Computed values

* Ga2HTe2Cl (Cm): rev-vdW-DF2 net magnetic moment 0.00 μB per formula unit
* Sr2BiAlO6 (Fm-3m): r²SCAN net magnetic moment 0.00 μB per formula unit
* FeWF6 (Fm-3m): LDA (remark: another spin order may be lower) net magnetic moment 2.0 μB per formula unit
* Pb2TiGeO6 (Fm-3m): r²SCAN net magnetic moment 0.00 μB per formula unit
* Ba3V4(PO4)6 (P21): r2SCAN+U net magnetic moment 8.00 μB per formula unit
* NaScMn2O4 (P4/nmm): PBE+U net magnetic moment 0.00 μB per formula unit
* Hf2AgCd (P4mm): r²SCAN net magnetic moment 0.00 μB per formula unit
* (ClO2)Sc4Ge4OF27 (P1): r2SCAN+rVV10 net magnetic moment 0.00 μB per formula unit
* LaNiIn4 (Cmcm): r²SCAN net magnetic moment 0.00 μB per formula unit
* GdOs2 (P63/mmc): r²SCAN net magnetic moment 6.78 μB per formula unit
* Heusler Cu2HfAl: r²SCAN net magnetic moment 0.00 μB per formula unit
* LiNi12IrO14 (R-3): r2SCAN+U net magnetic moment 0.00 μB per formula unit
* CrFe5Ni6 (C2/m): BEEF-vdW (remark: doubtful) net magnetic moment 13.35 μB per formula unit
* ZrIrH6 (F-43m): r²SCAN (remark: the magnetic order is undecided) net magnetic moment 0.13 μB per formula unit
* PdP4S3 (I-43m): r2SCAN+rVV10 net magnetic moment 0.00 μB per formula unit
* Mn7Ir5 (Pmmm): r²SCAN net magnetic moment 3.69 μB per formula unit
* VFe2Sn3 (Cmmm): GAM (remark: another spin order may be lower) net magnetic moment 5.57 μB per formula unit
* Rh2MnSi (Pnma): r²SCAN net magnetic moment 0.00 μB per formula unit
* InAsS3 (Cm): rev-vdW-DF2 net magnetic moment 0.00 μB per formula unit
* KLaCo2O5 (P4/mmm): r2SCAN+U+rVV10 net magnetic moment 0.00 μB per formula unit
* NiMn2O4 (nickel manganite) (Fdd2): r2SCAN+U net magnetic moment 0.00 μB per formula unit
* TiRu4Ta3O16 (Pmm2): r²SCAN (remark: the magnetic order is undecided) net magnetic moment 2.99 μB per formula unit
* KSrTaO4 (P4/nmm): r2SCAN+rVV10 net magnetic moment 0.00 μB per formula unit
* Sr2Mn2NCl5 (P-421m): r2SCAN+U+rVV10 net magnetic moment 0.00 μB per formula unit